formula, symmetry, method, result
Na3Sr(BO3)2, "P-3m1, trigonal", r2SCAN, E_hull 112 meV atom⁻¹; cohesive energy E_c 5.18 eV atom⁻¹; DOS(E_F) 0.34 per eV per atom; Sommerfeld constant without mass enhancement 9.6 mJ/(mol K²); ρ 2.75 g/cm3
MgCo2Be8Si, "P-4m2, tetragonal", "r2SCAN, harmonic, at constant volume", harmonic vibrational heat capacity at 298 K calculated with r2SCAN 200 J/(mol K)